Task: estimate the hybrid DFT (HSE06) result for the (001) surface of CoRuP2 (P21/m) (5.8 Å film).
Answer: computed bandgap energy 0.0 eV

Q: What does DFT (PBEsol) give for Nb2Ti2BiSb (I4mm)?
A: The formation enthalpy is -0.1 eV atom⁻¹.

Q: What does HISS give for Sc3Ti3Ru2Al4 (I4/mmm) (+2.25% shear strain between [100] and [001])?
A: The computed bandgap energy is 0.0 eV.

Task: estimate the r²SCAN with HSE06 band edges result for a N-on-S substitution in AgAlS4Zn2 (I-42m) (in the growth that favours it most) (remark: further charges may be stable).
Answer: defect formation energy of the +1 charge state for EF at the valence band edge 3.22 eV, defect formation energy of the 0 charge state for EF at the valence band edge 3.15 eV and defect formation energy of the -1 charge state for EF at the valence band edge 4.00 eV

Task: estimate the r²SCAN+rVV10 result for the Se2Te (100) surface (C2) (Se termination above Te, from the bulk band edges).
Answer: VBM depth below vacuum 5.2 eV

Q: What does DFT (r2SCAN) give for Al9BaCu2 (I4_1/amd) (remark: metallic, and in good metals electrons carry most of the heat)?
A: The B/G is 2.11, the longitudinal elastic wave velocity (vl) is 5.61 km s⁻¹, the transverse speed of sound is 3.02 km s⁻¹, the average speed of sound is 3.38 km s⁻¹, the ΘD is 387 K and the κL,min is 0.96 W m⁻¹ K⁻¹.

Q: What does hybrid DFT (HSE06) give for the Fe 2p3/2 core level of Sr2FeO3Br (P4/nmm)?
A: The core-level binding energy referenced to the VBM is 707.06 eV.

Task: estimate the hybrid DFT (HSE06) result for Mn3S2Te2Zn (Pm).
Answer: net magnetization 0.0 Bohr magnetons per atom

Q: What does hybrid DFT (HSE06) give for a F-on-O substitution in O3Sn2 (R-3) (remark: further charges may be stable)?
A: The trap level Et − Ev (+/-) is 1.86 eV and the trap depth Ec − Et (+/-) is 1.35 eV.

Task: estimate the DFT (r2SCAN) result for Ti4RuPd (P4/mmm).
Answer: atomic volume 15 Å^3/atom

Task: estimate the r²SCAN+U result for AcCoO6Rh (P312).
Answer: electron effective mass m* 5.00 m_e

Q: What does DFT (r2SCAN) give for Ni2AgGa (P4/mmm)?
A: The unscreened intraband plasma energy is 3.64 eV, the minimum unscreened plasma energy over polarizations is 3.13 eV, the lowest-energy plasmon is 11.94 eV, the −ε1/ε2 at 633 nm is 0.41, the αs (opaque sample) is 37 % and the visible transmittance T_vis at a film thickness of 10 nm is 29 %.

Task: estimate the LAK result for Ge2MgSc2 (P4/mbm).
Answer: mean density of states in a window of roughly ±0.2 eV centred on EF 0.273 states/eV per atom

Task: estimate the DFT (r2SCAN) result for Sc5SeS4 (R-3m).
Answer: superconducting gap Δ 1.3 meV, relative spread of the superconducting gap 46 %, London penetration length 54 nm, SC coherence length (ξ) 49 nm, phonon-enhanced Sommerfeld coefficient 25 mJ/(K² mol of formula units) and N_↑(EF) + N_↓(EF) 0.58 per eV per atom

Task: estimate the r²SCAN + spin-orbit coupling result for Bi2S6SnSr (R3).
Answer: hole-band spin splitting 17 meV, valence-band spin-splitting constant 0.30 eV Å and spin splitting of the conduction band 640 meV

Q: What does DFT (r2SCAN) give for AsCu5Pd6 (Immm)?
A: The mean Bader atomic volume of palladium is 15.5 Å^3, the mean Bader atomic volume of copper is 11.2 Å^3 and the mean Bader atomic volume of arsenic is 13.6 Å^3.

Task: estimate the hybrid DFT (HSE06) result for CsF6Nb (R-3).
Answer: computed Eg^dir 7.71 eV and computed SOC-corrected band gap 7.63 eV

Task: estimate the DFT (r2SCAN) result for Al27Fe2Ni4 (P1).
Answer: per-atom electron population of the occupied Fe(3d) states 7.3, barycentre of the filled part of the Fe 3d band referenced to the Fermi energy -1.75 eV, per-atom electron population of the occupied Ni(3d) states 8.9, barycentre of the filled part of the Ni 3d band referenced to the Fermi energy -3.07 eV, per-atom electron population of the occupied Al(3p) states 2.1 and barycentre of the filled part of the Al 3p band referenced to the Fermi energy -4.30 eV

Task: estimate the r²SCAN with HSE06 band edges result for interstitial Li in Br3Li6N (Ibca) (in the growth that favours it most).
Answer: defect formation energy at mid-gap -0.43 eV

Task: estimate the r²SCAN+rVV10 result for Tl4Er3ScS8 (R-3m).
Answer: mean Bader atomic volume of thallium 28.5 Å^3, mean Bader atomic volume of erbium 14.7 Å^3, mean Bader atomic volume of scandium 10.5 Å^3 and mean Bader atomic volume of sulfur 28.1 Å^3

Task: estimate the RPBE result for the Bi4SnTe7 (0001) surface (P-3m1).
Answer: RPBE-calculated hydrogen adsorption energy ΔE_H* 1.13 eV

Task: estimate the hybrid DFT (HSE06) result for Bi4PaScSr2 (P2/m).
Answer: computed bandgap energy 0.4 eV

Q: What does DFT (r2SCAN) give for In3MgNi (P2_1/m)?
A: The C44 is 37.5 GPa, the C55 is 29.8 GPa, the C66 is 19.3 GPa, the C15 is 2.5 GPa, the C25 is -5.1 GPa and the C35 is 12.4 GPa.

Task: estimate the r²SCAN+rVV10 result for Ac4I5Tl (C2/m).
Answer: Vzz at the Tl nucleus 3.16 ×10²¹ V/m² and asymmetry parameter of the electric field gradient at Tl 0.37

Task: estimate the DFT (r2SCAN) result for TlNpO4 (P21/c).
Answer: computed bandgap energy 1.3 eV

Q: What does hybrid DFT (HSE06) give for RbLiMnTe2 (I-4m2)?
A: The computed Eg^dir is 3.07 eV and the computed SOC-corrected band gap is 2.72 eV.

Q: What does r²SCAN with HSE06 band edges give for Ti vacancy in Sr6TiO8 (Fm-3m)?
A: The trap level Et − Ev (3-/4-) is 2.18 eV and the trap depth Ec − Et (3-/4-) is 2.57 eV.

Q: What does r²SCAN+rVV10 with HSE06 band edges give for an Ag-on-Hg substitution in cinnabar-type HgSe (in the growth that favours it most) (remark: further charges may be stable)?
A: The defect formation energy of the +1 charge state for EF at the valence band edge is 0.51 eV, the defect formation energy of the 0 charge state for EF at the valence band edge is 0.81 eV and the defect formation energy of the -1 charge state for EF at the valence band edge is 0.99 eV.

Q: What does r²SCAN+D3(BJ)-ATM give for Ga2N4ScY (C2/m) (remark: without LO-TO splitting)?
A: The highest Γ-point phonon frequency is 656 cm-1.

Task: estimate the DFT (r2SCAN) result for Li4Pr3Ge4 (Immm).
Answer: N(EF) 0.24 per eV per atom

Q: What does DFT (r2SCAN) give for the FeSSe (101) surface (Pmn2_1) (Se termination above Fe and, on the other side, S termination above Fe)?
A: The average surface formation energy is 0.85 J m-2, the bulk CBM minus lowest unoccupied surface-state energy is 0.19 eV and the average isotropic surface stress (positive = tensile) is 0.4 N/m.

Q: What does DFT (PBEsol) give for ZnHfO3 (R3c) (on the lattice of ZnGeO3)?
A: The lowest optical phonon frequency at Γ (imaginary shown as negative) is 126.7 cm-1, the ε∞ (isotropic average) is 4.841, the orientationally averaged refractive index in the long-wavelength limit is 2.200 and the refractive index difference ne − no is -0.088.